Computed values

Calculations on Y2Ni2Si [C2/c] with r²SCAN yield an elastic constant C11 of 170 GPa, an elastic constant C12 of 74.2 GPa, an elastic constant C13 of 85.6 GPa, an elastic constant C22 of 141 GPa, an elastic constant C23 of 85.0 GPa and an elastic constant C33 of 151 GPa.
Calculations on SrMn2O6 [No. 162] with r²SCAN+U yield an interband part of Im ε(ω) at a photon energy of 3 eV of 1.5 and an interband part of Im ε(ω) at a photon energy of 5 eV of 8.1.
Calculations on C8H9CuN5O3S [No. 2] with r²SCAN+rVV10 yield an energy separation between the spin-up and spin-down valence band maxima of 0.12 eV and an opposite-spin conduction band edge above the CBM of 0.28 eV.
Calculations on Ca on Al's site next to a vacancy of Al in α-Al2O3 [R-3c] with HSE (remark: Ca_Al–v_Al(-4) may not be converged; Ca_Al–v_Al can rearrange into a lower defect; v_Al can rearrange into a lower defect) yield a binding energy (> 0 is attractive) for E_F = E_v + E_g/2 of -0.78 eV and a binding energy (> 0 is attractive) for n-type limit, E_F = E_c of -0.78 eV.
With r²SCAN, we obtain for Th2N2S [No. 164] (600 K) a lattice contribution to the thermal conductivity of 7.8 W m⁻¹ K⁻¹, an isotopically pure lattice thermal conductivity of 7.8 W m⁻¹ K⁻¹, a lattice thermal conductivity of a polycrystal with 100 nm grains of 5.1 W m⁻¹ K⁻¹, a lattice thermal diffusivity of 3.8 mm²/s, a volumetric heat capacity at constant volume of 2.04 MJ/(m³ K) and a C_v-weighted anharmonic phonon linewidth as % of frequency of 1.8.
With HSE06 fit to orders, we obtain for Ca(VO)2(PO4)2 [No. 43] (transition: Curie) a paramagnetic Curie temperature θ_p by energy-mapping analysis with HSE06 of 6 K.
Calculations on Ta2NbO7F [No. 65] with r²SCAN (remark: has imaginary modes; without LO-TO splitting) yield a top zone-centre optical mode of 880 1/cm.
Calculations on Cr2IrB2 [No. 58] with r²SCAN yield a nearest-neighbour B–B distance of 1.77 Å, an Ir–B nearest-neighbor distance of 2.12 Å and a Cr–B nearest-neighbor distance of 2.25 Å.
With r²SCAN, we obtain for the selenium 3d core state in Ag3PSe4 [No. 31] (reference: 2H-NbSe2, in space group 194) a VBM-referenced binding energy (BE) of 54.03 eV, a core-level binding energy shift of 0.93 eV, a core-level binding energy shift due to initial-state effects of 0.43 eV and a screening correction to the initial-state core-level shift of 0.50 eV.
Calculations on HfTiC2 [R-3m] with r²SCAN yield a resistivity–mean free path product along the worst axis of 26.0 ×10⁻¹⁶ Ω m².
With r²SCAN, we obtain for Ca6RhPd5 [No. 65] a formation energy per atom of -0.59 eV atom⁻¹.
Calculations on P on Si's site in orthorhombic Sr2Si [Pnma] with r²SCAN with HSE06 band edges (remark: further charges may be stable) yield a (0/+) thermodynamic transition level above the valence band edge of 0.81 eV and a (0/+) thermodynamic transition level below the conduction band edge of 0.01 eV.
With r²SCAN+rVV10, we obtain for K2SrZnBi2 [No. 26] an intensity reflection coefficient at 450 nm of 40 %, an intensity reflection coefficient at 550 nm of 43 %, an intensity reflection coefficient at 633 nm of 43 % and an intensity reflection coefficient at 650 nm of 41 %.
Calculations on Ru2GeSi [No. 123] with r²SCAN yield a ruthenium 4d density of states at the Fermi energy per eV per ruthenium atom of 0.15, a germanium 4s density of states at the Fermi energy per eV per germanium atom of 0.062, a germanium 4p density of states at the Fermi energy per eV per germanium atom of 0.057 and a silicon 3p density of states at the Fermi energy per eV per silicon atom of 0.062.
Calculations on the (100) surface of GeNb2Te4 [P21/c] with r²SCAN+rVV10 yield an E_surf of 0.17 J m-2.
With r²SCAN, we obtain for SrFeRuAs2 [No. 119] a bulk modulus of 78 GPa.